DFT (LDA) gives L21 GaFe2Mn (remark: not the ground state) a magnetic moment per formula unit of 2.07 μB.
DFT (r2SCAN) predicts that Pd4Pt4WMo2Cr (Pmm2) (remark: another spin order may be lower) has a total magnetic moment of 2.53 μB/formula unit.
r2SCAN+U predicts that V4Ta4CuSr7O24 (P1) has a magnetic moment of 7.00 μB per formula unit.
DFT (PBEsol) gives VCrRbCl6 (P-31c) (remark: another spin order may be lower) a total magnetic moment of 6.00 μB/formula unit.
DFT (PBEsol) gives inverse Heusler CoFe2Ge a total spin moment per formula unit of 4.99 μB.
DFT (r2SCAN) gives Fe2MoGe (Ama2) (remark: another spin order may be lower) a net magnetic moment of 5.14 μB per formula unit.
DFT (PBEsol) predicts that Co2W (P-3m1) (remark: another spin order may be lower) has a net magnetic moment of 2.24 μB per formula unit.
DFT (r2SCAN) predicts that Al2Cd2Hf8N5 (R3m) has a magnetic moment of 0.00 μB/formula unit.
hybrid DFT (HSE06) predicts that RuBiO4 (Cmcm) (remark: other calculations of this phase find no net moment) has a magnetic moment per formula unit of 1.85 μB.
DFT (r2SCAN) predicts that Hf2NiGe (P21/m) has a total magnetic moment of 0.00 μB/formula unit.
DFT (r2SCAN) gives Sn2NaP2 (R-3m) a total magnetic moment per formula unit of 0.00 μB.
DFT (PBEsol) gives Mn2Pt3Ni5 (P4/mmm) (remark: another spin order may be lower) a net magnetic moment of 9.91 μB per formula unit.
DFT (r2SCAN) predicts that CaSc2S4 (Pnma) has a net moment per formula unit of 0.00 μB.
HSEsol gives BeZn8Cd3Te12 (P1) a net magnetic moment of 0.00 μB per formula unit.
optB86b-vdW gives AlBiTe (R-3m) a total spin moment of 0.00 μB/formula unit.
r2SCAN+rVV10 predicts that Mo2NaTe4F (P63/mmc) has a magnetic moment of 0.00 μB/formula unit.